Calculated properties

Q: What does PET-MAD-S 1.6+D3(BJ) (machine-learned potential) give for rhombohedral NaLi2AlF6 (sodium lithium aluminum fluoride) [R-3, No. 148]?
A: The volume of the conventional unit cell (hexagonal axes) is 306.3 Å³ and the number of formula units Z is 3.

Task: estimate the r²SCAN result for tetragonal Co-Cu-Al compound CoCu2Al7 [I4/mmm, No. 139].
Answer: volume of the conventional unit cell (Z = 4) 594.0 Å³

Task: estimate the GGA-PBEsol result for CsRbMgPb [Ama2].
Answer: volume of the conventional unit cell 717.8 Å³ and number of atoms in the cell 16

Q: What does PET-OMat-S (machine-learned potential) give for cubic Na3SrYSe4 (sodium strontium yttrium selenide) [P-43m, No. 215]?
A: The volume of the conventional unit cell (9 atoms) is 296.3 Å³.

Q: What does r²SCAN give for monoclinic Zr5O2 (zirconium oxide) [C2/c, No. 15]?
A: The volume of the conventional unit cell (Z = 4) is 478.8 Å³.

Q: What does MACE-MPA-0 (machine-learned potential) give for Pb3CdSn2S6 [Cmmm]?
A: The volume of the conventional unit cell is 612.0 Å³ and the number of atoms in the cell is 24.

Task: estimate the r²SCAN+rVV10 result for tetragonal SrTiO3 (strontium titanium oxide) [P4mm, No. 99].
Answer: volume of the conventional unit cell 59.24 Å³ and number of formula units Z 1

Q: What does r²SCAN give for orthorhombic ZrGeTe4 [Cmc2_1, No. 36]?
A: The volume of the conventional unit cell is 754.8 Å³, the number of formula units Z is 4 and the volume per atom is 31.45 Å³.

Q: What does GGA-PBEsol give for tetragonal Ba2TiSnO6 (barium titanium tin oxide) [P4/mmm, No. 123]?
A: The volume of the conventional unit cell (10 atoms) is 132.9 Å³.

Task: estimate the r²SCAN result for orthorhombic Y3Ni4Ge2Si2 [Immm, No. 71].
Answer: volume of the conventional unit cell 357.1 Å³ and number of atoms in the cell 22

Task: estimate the HSE result for cubic W-Mo-Ni-Al compound WMoNiAl [F-43m, No. 216].
Answer: volume of the conventional unit cell 225.5 Å³, number of formula units Z 4 and volume per atom 14.09 Å³

Q: What does MS-PBEl give for hexagonal La-Ni-Al compound LaNiAl [P-6m2, No. 187]?
A: The volume of the conventional unit cell is 65.48 Å³ and the number of atoms in the cell is 3.